Simulation summary

| formula | symmetry | case | functional | remark | result |
|---|---|---|---|---|---|
| TaV$_5$Mo$_2$ | I4/mmm | - | r2SCAN | - | bare Drude plasma energy 6.76 eV; ħω of the lowest plasmon 10.96 eV; negative of the ratio of the real to the imaginary part of the permittivity at 633 nm 0.02; α$_s$ (opaque sample) 34 %; VLT (10 nm film) 17 %; spectral extent of optical hyperbolicity 0.00 eV |
| NaGaCl$_3$ | P2$_1$/c | - | HSE06 | - | calculated band-gap energy 5.24 eV |
| Ba$_4$Pd$_2$Si$_{21}$ | Ama2 | - | r2SCAN | - | average partial charge on barium by Bader partitioning 1.33 e; average partial charge on palladium by Bader partitioning -1.02 e; average partial charge on silicon by Bader partitioning -0.16 e |
| YNiP2 | I-4m2 | - | r2SCAN | - | yttrium 4d occupation number per atom 2.2; nickel 3d occupation number per atom 8.8; DOS-weighted average of E − E$_F$ over occupied Ni 3d states -2.45 eV; phosphorus 3p occupation number per atom 3.7; DOS-weighted average of E − E$_F$ over occupied P 3p states -3.93 eV |
| Pb$_3$Zn$_3$Se$_4$Te$_2$ | P3m1 | - | AM05 | - | formation energy per atom -0.35 eV per atom |
| HfVSi2O7 | C2 | at 4.5 GPa | PBEsol | - | frequency of the lowest Γ-point optical mode (negative values denote imaginary frequencies) 110.8 1/cm |
| amorphous ZrSiO4 | - | C on Si's site, mean over sites | HSE06 | this method missed its lab check; a learned potential made the glass; only 3 of 6 sites gave a value | ε$_{vert}$(+1→0) − E$_{VBM}$ 3.11 eV; vertical CTL (+1 → 0) depth from the CBM 2.52 eV; ε$_{vert}$(-1→0) − E$_{VBM}$ 1.63 eV; vertical CTL (-1 → 0) depth from the CBM 3.97 eV; ε$_{vert}$(-1→-2) − E$_{VBM}$ 5.78 eV; vertical CTL (-1 → -2) depth from the CBM -0.19 eV |
| W$_3$MoSe$_8$ | P$\bar{6}$m2 | - | r²SCAN and r²SCAN+rVV10 | signs depend on the cell's orientation | Pockels tensor component r$_{22}$ -0.10 pm/V |